Lu5AgSe8 (C2/m); r2SCAN+rVV10; magnetic moment 0.00 μB/formula unit
TiCu3 (P4/mmm); PBEsol+SOC (remark: doubtful; another spin order may be lower); magnetic moment 0.85 μB/formula unit
CsAsF4 (P21); r2SCAN meta-GGA; magnetic moment 0.00 μB/formula unit
BaMn2Al2 (I4/mmm); optB86b-vdW; magnetic moment 0.00 μB/formula unit